Calculated properties

W2BiEuO9 (Pnma, no. 62) / PBE0 / calculated band gap: 3.57 eV
ordered Si0.75Ge0.25SSe (Imm2, no. 44) / rVV10 / volume: 25.3 Å³/atom
In7GaP8 (F-43m), interstitial P / r2SCAN+rVV10 with HSE06 band edges / zero phonon line (hole capture at charge 0): 0.74 eV / relaxation energy (hole capture at charge 0): 0.66 eV
Zr6PdN4 (Cmcm, no. 63) / r2SCAN / unscreened plasma energy of free electrons: 3.14 eV / least unscreened plasma energy over polarisations: 2.34 eV / lowest plasmon: 15.18 eV / plasmonic quality −ε1/ε2 at 633 nm: 0.34 / sunlight absorbed by an opaque piece: 39 % / daylight through a 10 nm film: 29 %
TiIr2Pd (P4/mmm) / r2SCAN / unscreened plasma energy of free electrons: 5.45 eV / least unscreened plasma energy over polarisations: 4.81 eV / lowest plasmon: 11.90 eV / sunlight absorbed by an opaque piece: 36 % / daylight through a 10 nm film: 7 % / width of hyperbolic range: 0.00 eV
OsFeRaO6 (P312, no. 149) / HSE06 / calculated least direct gap: 1.31 eV
MoMg3N4 (Pmn21, no. 31) / optB86b-vdW / calculated smallest direct gap: 3.256 eV
AlMn3 (Fm-3m, no. 225) / r2SCAN / site moments (Al): -0.09 μB
RuNbP (Pnma, no. 62) / r2SCAN + spin-orbit coupling (remark: The undoped crystal's own electrons and holes change the coefficient by 10 μV/K or more up to 10²¹ per cm³ at 300 K, up to 10²¹ at 600 K and up to 10²¹ at 900 K, and the second set's often at heavier doping and lower temperature too. Those values, of which some even have their sign reversed, hang on the overlap, and on giving electrons and holes the same relaxation time. r2SCAN can close a real gap. HSE06 gives these bands no gap) / undoped Seebeck coefficient with scattering by density of states (300 K): -10 μV/K / undoped Seebeck coefficient with scattering by density of states (600 K): -8 μV/K / undoped Seebeck coefficient with scattering by density of states (900 K): -5 μV/K
Ag2BaGeSe4 (I222, no. 23) / r2SCAN+rVV10 / vibrational free energy (50 K): 21 meV/atom / vibrational free energy (100 K): 13 meV/atom / vibrational free energy (200 K): -16 meV/atom / vibrational free energy (298 K): -56 meV/atom / vibrational free energy (600 K): -223 meV/atom / vibrational free energy (1000 K): -505 meV/atom
C6H8B2O4 (P-1, no. 2) / HSE06+BSE / binding energy of the lowest direct exciton: 1.373 eV / energy of the lowest bright exciton: 2.870 eV / refractive index at 589 nm with excitons: 1.910
Co4AlIn2Ge (Pmmm) / PBEsol+DMFT / largest lasting moment of a d shell in the paramagnet: 0.401 μB / largest instantaneous moment of a d shell: 1.398 μB / mass enhancement of the quasiparticles: 1.735
In6N5As (P31m, no. 157) / PBEsol / volume: 17.1 Å³/atom
quadruple perovskite Mn4Cu3SmO12 (Im-3, no. 204) / r2SCAN+U / bulk modulus: 218 GPa
Ba2Zn (I4/mmm) / r2SCAN with the coupling to phonons / Sommerfeld coefficient γ in r2SCAN, with any correction for spin-orbit coupling: 12.02 mJ/(mol K²)
CuAlSe1.786S0.214 (I-42d, no. 122), random substitutional alloy / r2SCAN / mean nearest neighbour distances (Cu–S): 2.30 Å / mean nearest neighbour distances (Cu–Se): 2.42 Å / mean nearest neighbour distances (Al–S): 2.29 Å / mean nearest neighbour distances (Al–Se): 2.40 Å